DFT results

r²SCAN run on FeCoIrGa (F-43m, no. 216) finished: perceptual lightness L* = 82
r²SCAN run on HoCu4In (F-43m) finished: perceptual lightness L* = 87, CIELAB a* = 0.00, b* (CIELAB color) = 6, chroma C* = 6
r²SCAN run on CrB-type YSi finished: perceptual lightness L* = 70, CIELAB a* = 3, b* (CIELAB color) = -3, chroma C* = 4
r²SCAN run on Sr2Ga3Si (P-6m2, no. 187) finished: perceptual lightness L* = 67, CIELAB a* = 4, b* (CIELAB color) = -14, chroma C* = 14
r²SCAN run on IrPd3B2 (Pm) finished: perceptual lightness L* = 75, CIELAB a* = 0.00, b* (CIELAB color) = 5, chroma C* = 5
r²SCAN run on Y3Ru2Rh (P4/mmm) finished: perceptual lightness L* = 72, CIELAB a* = 4, b* (CIELAB color) = 7, chroma C* = 8
r²SCAN run on CaPd3Ga2 (P6/mmm, no. 191) finished: perceptual lightness L* = 85, CIELAB a* = -1, b* (CIELAB color) = 12, chroma C* = 12
r²SCAN run on CaLaCuSn (F-43m, no. 216) finished: perceptual lightness L* = 78, CIELAB a* = -5, b* (CIELAB color) = -6, chroma C* = 7
r²SCAN run on Er2Mo2C3 (C2/m, no. 12) finished: perceptual lightness L* = 71, CIELAB a* = 1, b* (CIELAB color) = 1, chroma C* = 1
r²SCAN run on LaCu4Si2 (Cmmm) finished: perceptual lightness L* = 76, CIELAB a* = 1, b* (CIELAB color) = 0.00, chroma C* = 1
r²SCAN run on Nb4Ir5In (P4/mmm, no. 123) finished: perceptual lightness L* = 81, CIELAB a* = -4, b* (CIELAB color) = -2, chroma C* = 4
r²SCAN run on Sr2PdP2 (C2/m, no. 12) finished: perceptual lightness L* = 63, CIELAB a* = 0.00, b* (CIELAB color) = 1, chroma C* = 1
r²SCAN run on Sc4GeCAs (I4mm, no. 107) finished: perceptual lightness L* = 72, CIELAB a* = -1, b* (CIELAB color) = 5, chroma C* = 5
r²SCAN run on SrIn5Ga2 (Immm, no. 71) finished: perceptual lightness L* = 90, CIELAB a* = 0.00, b* (CIELAB color) = -1, chroma C* = 1
r²SCAN run on Ba2Pd (Pnnm) finished: perceptual lightness L* = 74, CIELAB a* = 8, b* (CIELAB color) = 23, chroma C* = 24
r²SCAN run on Cu3Ga7 (Im-3m, no. 229) finished: perceptual lightness L* = 90, CIELAB a* = 1, b* (CIELAB color) = -2, chroma C* = 2
r²SCAN run on Pd6Pt2Al (C2/m, no. 12) finished: perceptual lightness L* = 85, CIELAB a* = 1, b* (CIELAB color) = 3, chroma C* = 3
r²SCAN run on Sc2MgPd4Ga (P4/mmm, no. 123) finished: perceptual lightness L* = 70, CIELAB a* = 4, b* (CIELAB color) = 9, chroma C* = 10
r²SCAN run on YGaAl4 (Immm, no. 71) finished: perceptual lightness L* = 87, CIELAB a* = 1, b* (CIELAB color) = -3, chroma C* = 3
r²SCAN run on MgHf2Nb (P4/mmm, no. 123) finished: perceptual lightness L* = 76, CIELAB a* = -1, b* (CIELAB color) = 3, chroma C* = 3
r²SCAN run on ScPd8Bi2 (C2/m) finished: perceptual lightness L* = 80, CIELAB a* = 2, b* (CIELAB color) = 2, chroma C* = 2
r²SCAN run on IrGa2 (Cmcm, no. 63) finished: perceptual lightness L* = 71, CIELAB a* = 2, b* (CIELAB color) = -1, chroma C* = 2
r²SCAN run on Sc6C2Se3S (C2/m, no. 12) finished: perceptual lightness L* = 65, CIELAB a* = -6, b* (CIELAB color) = -1, chroma C* = 6
r²SCAN run on TiVCAs (P-3m1) finished: perceptual lightness L* = 76, CIELAB a* = 3, b* (CIELAB color) = 9, chroma C* = 9
r²SCAN run on Ba2Pt3Zn6 (P-62m, no. 189) finished: perceptual lightness L* = 81, CIELAB a* = 3, b* (CIELAB color) = 4, chroma C* = 5
r2SCAN+rVV10 run on Sr2LaIn2Sb4 (C2/m) finished: perceptual lightness L* = 71, CIELAB a* = 1, b* (CIELAB color) = -5, chroma C* = 5
r²SCAN run on CaZn11Al (C2/m, no. 12) finished: perceptual lightness L* = 89, CIELAB a* = -1, b* (CIELAB color) = 0.00, chroma C* = 1
r²SCAN run on Ba8RhPt2In (P2/m, no. 10) finished: perceptual lightness L* = 76, CIELAB a* = -1, b* (CIELAB color) = 18, chroma C* = 18
r²SCAN run on Mg2TiFeRh4 (P4/mmm, no. 123) finished: perceptual lightness L* = 80, CIELAB a* = -2, b* (CIELAB color) = -1, chroma C* = 2
r²SCAN run on Ca3Ta3VN8 (R-3m, no. 166) finished: perceptual lightness L* = 59, CIELAB a* = -2, b* (CIELAB color) = -5, chroma C* = 6
r²SCAN run on ZrTa5 (Cmmm) finished: perceptual lightness L* = 71, CIELAB a* = 16, b* (CIELAB color) = 2, chroma C* = 16
r²SCAN run on LaRuIrGe2 (I-4m2, no. 119) finished: perceptual lightness L* = 72, CIELAB a* = 0.00, b* (CIELAB color) = 2, chroma C* = 2